DFT results

Compound, Space group, System, Functional, Remark, Result
Ni2Pd6Pt, C2/m, -, r²SCAN, -, absolute local spin moment on Ni including SOC 1.17 μB; absolute local spin moment on Pd including SOC 0.25 μB; absolute local spin moment on Pt including SOC 0.29 μB; total spin moment M_spin with spin–orbit coupling (SOC) 3.92 μB per formula unit
BiSn2Te4, Fdd2, -, r2SCAN+rVV10, -, stiffness coefficient c11 65.7 GPa; stiffness coefficient c12 31.5 GPa; stiffness coefficient c13 29.1 GPa; stiffness coefficient c22 55.7 GPa; stiffness coefficient c23 27.1 GPa; stiffness coefficient c33 48.2 GPa
CoCsHoSe3, Cmcm, 300 K, r2SCAN+rVV10, -, median mean free path of heat-carrying phonons 16 nm; median group velocity vg of the heat carriers 1.5 km s⁻¹; median τph (heat carriers) 11 ps
AmSi2O2N2, P1, -, r²SCAN, -, number of 2p electrons per oxygen atom in filled states 4.9; occupied O 2p band centre relative to the VBM -6.30 eV; number of 2p electrons per nitrogen atom in filled states 4.5; occupied N 2p band centre relative to the VBM -7.13 eV
Cu3Ni, Imm2, -, r²SCAN, -, "number of 3d electrons per nickel atom in filled states 9.0; nickel 3d band centre (filled states only, Fermi level at zero) -1.43 eV; number of 3d electrons per copper atom in filled states 9.8; copper 3d band centre (filled states only, Fermi level at zero) -3.01 eV"
AgAsS, Pnma, 300 K, r²SCAN, -, frequency below which phonons contribute 50% of κL in 100 nm grains 47 cm⁻¹; frequency below which phonons contribute 90% of κL in 100 nm grains 139 cm⁻¹
GaI6K5, C2/m, -, r2SCAN+rVV10, -, distance to the convex hull 39 meV atom⁻¹; cohesive energy (E_coh) 2.81 eV/atom; theoretical density 3.41 g cm⁻³; E_form (SOC) -1.433 eV/atom
Ge3N4, P31c, "N on the Ge site, 6c site (0.08, 0.51, 0)", r2SCAN with HSE06 band edges, further charges may be stable, N_unpaired (q = +1) 0.00; N_unpaired (q = 0) 1; N_unpaired (q = -1) 0.00